r²SCAN+rVV10 run on Fm-3m CrN(100) on R3m GeTe(11-20) finished: work per unit area to separate the interface into two free surfaces = 0.83 J m⁻², smallest cross-interface atomic separation = 2.66 Å, interface dipole potential = -0.37 eV
r²SCAN+rVV10 run on LaOF(101) [P4/nmm]/La₂O₂Se(0001) [P-3m1] finished: work per unit area to separate the interface into two free surfaces = 1.78 J m⁻², smallest cross-interface atomic separation = 2.33 Å, interface dipole potential = 0.246 eV
r²SCAN+rVV10 run on Na₂S₅(110) [Pnma]/AlInAs₂(112) [P-4m2] [zincblende (110)] finished: work per unit area to separate the interface into two free surfaces = 0.57 J m⁻², smallest cross-interface atomic separation = 2.20 Å, interface dipole potential = -1.26 eV
r²SCAN+rVV10 run on SrHfO₃(010) [Pnma]/SrZrO₃(010) [Pnma] finished: work per unit area to separate the interface into two free surfaces = 2.99 J m⁻², smallest cross-interface atomic separation = 2.07 Å, interface dipole potential = 1.61 eV
r²SCAN+rVV10 run on I-42d CuAlS2(110) on Fd-3m Si(110), fit 2 finished: reversible work per unit area to separate the interface into two free surfaces = 2.02 J m⁻², min. cross-interface atomic distance = 2.25 Å
r²SCAN+rVV10 run on YPO₄(110) [I4₁/amd]/Na₂HgO₂(001) [I4/mmm] finished: work per unit area to separate the interface into two free surfaces = 0.617 J m⁻², smallest cross-interface atomic separation = 2.17 Å, interface dipole potential = 2.18 eV
r²SCAN+rVV10 run on TaB₂(10-11) [P6/mmm]/Bi₂O₂Te(112) [I4/mmm] (remark: this method failed a lab check: work of separation) finished: work per unit area to separate the interface into two free surfaces = 0.92 J m⁻²
r²SCAN+rVV10 run on ThTe(100) [Pm-3m]/VN(100) [Fm-3m] finished: work per unit area to separate the interface into two free surfaces = 2.95 J m⁻², smallest cross-interface atomic separation = 2.30 Å, contact potential difference V_CPD = 0.20 eV
r²SCAN+rVV10 run on Si(100) [Fd-3m]/ThS₂(100) [Pnma] finished: work per unit area to separate the interface into two free surfaces = 1.12 J m⁻², smallest cross-interface atomic separation = 2.19 Å
r²SCAN+rVV10 run on YCo₅(10-10) [P6/mmm]/CuTe(001) [Pmmn] finished: work per unit area to separate the interface into two free surfaces = 1.87 J m⁻², smallest cross-interface atomic separation = 2.45 Å, contact potential difference V_CPD = -1.39 eV
r²SCAN+rVV10 run on BaSrTi₂O₆(100) [I4mm] [perovskite (110)]/Bi₂Al₄O₉(100) [Pbam], fit 3 finished: work per unit area to separate the interface into two free surfaces = 0.242 J m⁻², smallest cross-interface atomic separation = 2.56 Å
r²SCAN+rVV10 run on Ni₂Si(001) [Pnma]/MgWO₄(110) [P2/c] (remark: this method failed a lab check: work of separation) finished: work per unit area to separate the interface into two free surfaces = 1.23 J m⁻²